According to r2SCAN+SOC, free holes in SnTaNbO6 [Cm] has a Seebeck coefficient at 600 K (doping 1e+18 per cm³) of 765 μV/K, a Seebeck coefficient at 600 K (doping 1e+19 per cm³) of 567 μV/K, a Seebeck coefficient at 600 K (doping 1e+20 per cm³) of 369 μV/K and a Seebeck coefficient at 600 K (doping 1e+21 per cm³) of 175 μV/K. At the HSE06+SOC level, electron transport in Sc2MoO6 [P42/mnm] shows a Seebeck coefficient at 600 K (doping 1e+18 per cm³) of -736 μV/K, a Seebeck coefficient at 600 K (doping 1e+19 per cm³) of -538 μV/K, a Seebeck coefficient at 600 K (doping 1e+20 per cm³) of -341 μV/K and a Seebeck coefficient at 600 K (doping 1e+21 per cm³) of -156 μV/K. According to r2SCAN+SOC, free holes in Ag3NbS4 [P-43m] has a Seebeck coefficient at 600 K (doping 1e+18 per cm³) of 682 μV/K, a Seebeck coefficient at 600 K (doping 1e+19 per cm³) of 485 μV/K, a Seebeck coefficient at 600 K (doping 1e+20 per cm³) of 294 μV/K and a Seebeck coefficient at 600 K (doping 1e+21 per cm³) of 125 μV/K. At the HSE06+SOC level, electron transport in TiIrZnAl [F-43m] shows a Seebeck coefficient at 600 K (doping 1e+18 per cm³) of -540 μV/K, a Seebeck coefficient at 600 K (doping 1e+19 per cm³) of -529 μV/K, a Seebeck coefficient at 600 K (doping 1e+20 per cm³) of -335 μV/K and a Seebeck coefficient at 600 K (doping 1e+21 per cm³) of -156 μV/K. According to r2SCAN+SOC, free holes in CuBC4N4 (copper(I) tetracyanoborate) [P-43m] (remark: The holes are so heavy that they may hop rather than move in bands, which the calculation assumes) has a Seebeck coefficient at 600 K (doping 1e+18 per cm³) of 869 μV/K, a Seebeck coefficient at 600 K (doping 1e+19 per cm³) of 670 μV/K, a Seebeck coefficient at 600 K (doping 1e+20 per cm³) of 472 μV/K and a Seebeck coefficient at 600 K (doping 1e+21 per cm³) of 274 μV/K. According to HSE06+SOC, free holes in ZrSiSe (zirconium silicon selenide) [P4/nmm] has a Seebeck coefficient at 600 K (doping 1e+18 per cm³) of 14 μV/K, a Seebeck coefficient at 600 K (doping 1e+19 per cm³) of 16 μV/K, a Seebeck coefficient at 600 K (doping 1e+20 per cm³) of 36 μV/K and a Seebeck coefficient at 600 K (doping 1e+21 per cm³) of 56 μV/K. At the r2SCAN+SOC level, holes in InAlS3 [Cmc21] shows a Seebeck coefficient at 600 K (doping 1e+18 per cm³) of 759 μV/K, a Seebeck coefficient at 600 K (doping 1e+19 per cm³) of 561 μV/K, a Seebeck coefficient at 600 K (doping 1e+20 per cm³) of 363 μV/K and a Seebeck coefficient at 600 K (doping 1e+21 per cm³) of 175 μV/K. According to HSE06+SOC, free holes in Ba2MgH6 [P-3m1] has a Seebeck coefficient at 600 K (doping 1e+18 per cm³) of 726 μV/K, a Seebeck coefficient at 600 K (doping 1e+19 per cm³) of 527 μV/K, a Seebeck coefficient at 600 K (doping 1e+20 per cm³) of 329 μV/K and a Seebeck coefficient at 600 K (doping 1e+21 per cm³) of 135 μV/K. At the HSE06+SOC level, electron transport in chalcopyrite AGSe shows a Seebeck coefficient at 600 K (doping 1e+18 per cm³) of -317 μV/K, a Seebeck coefficient at 600 K (doping 1e+19 per cm³) of -141 μV/K and a Seebeck coefficient at 600 K (doping 1e+20 per cm³) of -44 μV/K. At the HSE06+SOC level, electron transport in Ag6Te2Se [C2/m] shows a Seebeck coefficient at 600 K (doping 1e+18 per cm³) of -83 μV/K, a Seebeck coefficient at 600 K (doping 1e+19 per cm³) of -115 μV/K and a Seebeck coefficient at 600 K (doping 1e+20 per cm³) of -48 μV/K. According to r2SCAN+SOC, free holes in BaLaAlO4 [P212121] has a Seebeck coefficient at 600 K (doping 1e+18 per cm³) of 808 μV/K, a Seebeck coefficient at 600 K (doping 1e+19 per cm³) of 610 μV/K, a Seebeck coefficient at 600 K (doping 1e+20 per cm³) of 411 μV/K and a Seebeck coefficient at 600 K (doping 1e+21 per cm³) of 213 μV/K. According to HSE06+SOC, electron transport in CaSeO4 (calcium selenate) [Cmce] has a Seebeck coefficient at 600 K (doping 1e+18 per cm³) of -505 μV/K, a Seebeck coefficient at 600 K (doping 1e+19 per cm³) of -310 μV/K and a Seebeck coefficient at 600 K (doping 1e+20 per cm³) of -134 μV/K. According to r2SCAN+SOC, free holes in BaAl2Se4 [Cccm] has a Seebeck coefficient at 600 K (doping 1e+18 per cm³) of 665 μV/K, a Seebeck coefficient at 600 K (doping 1e+19 per cm³) of 467 μV/K, a Seebeck coefficient at 600 K (doping 1e+20 per cm³) of 276 μV/K and a Seebeck coefficient at 600 K (doping 1e+21 per cm³) of 108 μV/K. At the HSE06+SOC level, free holes in Ca3Al2Ge2 [Immm] shows a Seebeck coefficient at 600 K (doping 1e+18 per cm³) of -2 μV/K, a Seebeck coefficient at 600 K (doping 1e+19 per cm³) of -2 μV/K, a Seebeck coefficient at 600 K (doping 1e+20 per cm³) of -2 μV/K and a Seebeck coefficient at 600 K (doping 1e+21 per cm³) of -6 μV/K. At the HSE06+SOC level, free holes in Sc2OSe2 [C2/m] shows a Seebeck coefficient at 600 K (doping 1e+18 per cm³) of 568 μV/K, a Seebeck coefficient at 600 K (doping 1e+19 per cm³) of 372 μV/K, a Seebeck coefficient at 600 K (doping 1e+20 per cm³) of 199 μV/K and a Seebeck coefficient at 600 K (doping 1e+21 per cm³) of 90 μV/K. According to HSE06+SOC, electron transport in BaSrZnAs2 [Cmc21] has a Seebeck coefficient at 600 K (doping 1e+18 per cm³) of -495 μV/K, a Seebeck coefficient at 600 K (doping 1e+19 per cm³) of -301 μV/K and a Seebeck coefficient at 600 K (doping 1e+20 per cm³) of -127 μV/K. At the r2SCAN+SOC level, free holes in KAs4O6(N3) [P6/mmm] shows a Seebeck coefficient at 600 K (doping 1e+18 per cm³) of 752 μV/K, a Seebeck coefficient at 600 K (doping 1e+19 per cm³) of 553 μV/K, a Seebeck coefficient at 600 K (doping 1e+20 per cm³) of 355 μV/K and a Seebeck coefficient at 600 K (doping 1e+21 per cm³) of 155 μV/K. According to r2SCAN+SOC, free holes in Ca3InAs2N [Immm] (remark: The undoped crystal's own electrons and holes change the coefficient by 10 μV/K or more up to 10¹⁹ per cm³ at 300 K, up to 10²⁰ at 600 K and up to 10²⁰ at 900 K, and the second set's often at heavier doping and lower temperature too. Those values, of which some even have their sign reversed, hang on the gap, and on giving electrons and holes the same relaxation time. r2SCAN usually makes a gap too narrow. HSE06 gives these bands a gap of 0.02 eV) has a Seebeck coefficient at 600 K (doping 1e+18 per cm³) of -90 μV/K, a Seebeck coefficient at 600 K (doping 1e+19 per cm³) of -46 μV/K, a Seebeck coefficient at 600 K (doping 1e+20 per cm³) of 153 μV/K and a Seebeck coefficient at 600 K (doping 1e+21 per cm³) of 83 μV/K. At the HSE06+SOC level, electron transport in sarcopside-type trimagnesium phosphate shows a Seebeck coefficient at 600 K (doping 1e+18 per cm³) of -486 μV/K, a Seebeck coefficient at 600 K (doping 1e+19 per cm³) of -290 μV/K and a Seebeck coefficient at 600 K (doping 1e+20 per cm³) of -119 μV/K. According to r2SCAN+SOC, free holes in Ba2SrBi2 [Cmc21] (remark: The undoped crystal's own electrons and holes change the coefficient by 10 μV/K or more up to 10¹⁹ per cm³ at 900 K, and the second set's often at heavier doping and lower temperature too. Those values hang on the gap, and on giving electrons and holes the same relaxation time. r2SCAN usually makes a gap too narrow. HSE06 gives these bands a gap of 0.88 eV) has a Seebeck coefficient at 600 K (doping 1e+18 per cm³) of 560 μV/K, a Seebeck coefficient at 600 K (doping 1e+19 per cm³) of 366 μV/K, a Seebeck coefficient at 600 K (doping 1e+20 per cm³) of 178 μV/K and a Seebeck coefficient at 600 K (doping 1e+21 per cm³) of 60 μV/K. At the HSE06+SOC level, free holes in Ba2TeF2 [I4/mmm] shows a Seebeck coefficient at 600 K (doping 1e+18 per cm³) of 657 μV/K, a Seebeck coefficient at 600 K (doping 1e+19 per cm³) of 460 μV/K, a Seebeck coefficient at 600 K (doping 1e+20 per cm³) of 272 μV/K and a Seebeck coefficient at 600 K (doping 1e+21 per cm³) of 146 μV/K. At the r2SCAN+SOC level, electron transport in CdZnSeS [R3m] shows a Seebeck coefficient at 600 K (doping 1e+18 per cm³) of -338 μV/K, a Seebeck coefficient at 600 K (doping 1e+19 per cm³) of -158 μV/K and a Seebeck coefficient at 600 K (doping 1e+20 per cm³) of -51 μV/K. At the HSE06+SOC level, free holes in SrAlB3O7 [Cmme] shows a Seebeck coefficient at 600 K (doping 1e+18 per cm³) of 765 μV/K, a Seebeck coefficient at 600 K (doping 1e+19 per cm³) of 566 μV/K, a Seebeck coefficient at 600 K (doping 1e+20 per cm³) of 370 μV/K and a Seebeck coefficient at 600 K (doping 1e+21 per cm³) of 186 μV/K. At the HSE06+SOC level, electron transport in TlH2PO4 (thallium dihydrogen phosphate) [P21/c] shows a Seebeck coefficient at 600 K (doping 1e+18 per cm³) of -646 μV/K, a Seebeck coefficient at 600 K (doping 1e+19 per cm³) of -448 μV/K, a Seebeck coefficient at 600 K (doping 1e+20 per cm³) of -250 μV/K and a Seebeck coefficient at 600 K (doping 1e+21 per cm³) of -76 μV/K. At the r2SCAN+SOC level, free holes in Ba2NBr [R-3m] (remark: The undoped crystal's own electrons and holes change the coefficient by 10 μV/K or more up to 10¹⁸ per cm³ at 900 K, and the second set's often at heavier doping and lower temperature too. Those values hang on the gap, and on giving electrons and holes the same relaxation time. r2SCAN usually makes a gap too narrow. HSE06 gives these bands a gap of 1.90 eV) shows a Seebeck coefficient at 600 K (doping 1e+18 per cm³) of 771 μV/K, a Seebeck coefficient at 600 K (doping 1e+19 per cm³) of 573 μV/K, a Seebeck coefficient at 600 K (doping 1e+20 per cm³) of 375 μV/K and a Seebeck coefficient at 600 K (doping 1e+21 per cm³) of 183 μV/K. At the r2SCAN+SOC level, electron transport in C8H6CdCl2N4 [Cmcm] shows a Seebeck coefficient at 600 K (doping 1e+18 per cm³) of -739 μV/K, a Seebeck coefficient at 600 K (doping 1e+19 per cm³) of -541 μV/K, a Seebeck coefficient at 600 K (doping 1e+20 per cm³) of -342 μV/K and a Seebeck coefficient at 600 K (doping 1e+21 per cm³) of -136 μV/K. At the r2SCAN+SOC level, free holes in Mg2SnSiN4 [I-42m] shows a Seebeck coefficient at 600 K (doping 1e+18 per cm³) of 696 μV/K, a Seebeck coefficient at 600 K (doping 1e+19 per cm³) of 498 μV/K, a Seebeck coefficient at 600 K (doping 1e+20 per cm³) of 300 μV/K and a Seebeck coefficient at 600 K (doping 1e+21 per cm³) of 109 μV/K. According to r2SCAN+SOC, free holes in Ag2AlBO4 [I-4] (remark: The undoped crystal's own electrons and holes change the coefficient by 10 μV/K or more up to 10¹⁸ per cm³ at 900 K, and the second set's often at heavier doping and lower temperature too. Those values hang on the gap, and on giving electrons and holes the same relaxation time. r2SCAN usually makes a gap too narrow. HSE06 gives these bands a gap of 2.44 eV; The holes are so heavy that they may hop rather than move in bands, which the calculation assumes) has a Seebeck coefficient at 600 K (doping 1e+18 per cm³) of 866 μV/K, a Seebeck coefficient at 600 K (doping 1e+19 per cm³) of 668 μV/K, a Seebeck coefficient at 600 K (doping 1e+20 per cm³) of 469 μV/K and a Seebeck coefficient at 600 K (doping 1e+21 per cm³) of 269 μV/K. At the HSE06+SOC level, electron transport in Pd5ZnSe [P4/mmm] shows a Seebeck coefficient at 600 K (doping 1e+18 per cm³) of 24 μV/K, a Seebeck coefficient at 600 K (doping 1e+19 per cm³) of 24 μV/K, a Seebeck coefficient at 600 K (doping 1e+20 per cm³) of 24 μV/K and a Seebeck coefficient at 600 K (doping 1e+21 per cm³) of 23 μV/K. At the r2SCAN+SOC level, free holes in CuHg2AlTe4 [Pmn21] (remark: The undoped crystal's own electrons and holes change the coefficient by 10 μV/K or more up to 10¹⁸ per cm³ at 600 K and up to 10¹⁹ at 900 K, and the second set's often at heavier doping and lower temperature too. Those values, of which some even have their sign reversed, hang on the gap, and on giving electrons and holes the same relaxation time. r2SCAN usually makes a gap too narrow. HSE06 gives these bands a gap of 0.80 eV) shows a Seebeck coefficient at 600 K (doping 1e+18 per cm³) of 289 μV/K, a Seebeck coefficient at 600 K (doping 1e+19 per cm³) of 343 μV/K, a Seebeck coefficient at 600 K (doping 1e+20 per cm³) of 179 μV/K and a Seebeck coefficient at 600 K (doping 1e+21 per cm³) of 53 μV/K. According to r2SCAN+SOC, electron transport in PbLa3VO8 [Cmcm] has a Seebeck coefficient at 600 K (doping 1e+18 per cm³) of -784 μV/K, a Seebeck coefficient at 600 K (doping 1e+19 per cm³) of -585 μV/K, a Seebeck coefficient at 600 K (doping 1e+20 per cm³) of -386 μV/K and a Seebeck coefficient at 600 K (doping 1e+21 per cm³) of -186 μV/K. At the r2SCAN+SOC level, electron transport in AgCuGeSe3 [Cc] (remark: The undoped crystal's own electrons and holes change the coefficient by 10 μV/K or more up to 10¹⁸ per cm³ at 300 K, up to 10¹⁹ at 600 K and up to 10²⁰ at 900 K, and the second set's often at heavier doping and lower temperature too. Those values hang on the gap, and on giving electrons and holes the same relaxation time. r2SCAN usually makes a gap too narrow. HSE06 gives these bands a gap of 0.41 eV) shows a Seebeck coefficient at 600 K (doping 1e+18 per cm³) of -55 μV/K, a Seebeck coefficient at 600 K (doping 1e+19 per cm³) of -94 μV/K and a Seebeck coefficient at 600 K (doping 1e+20 per cm³) of -115 μV/K.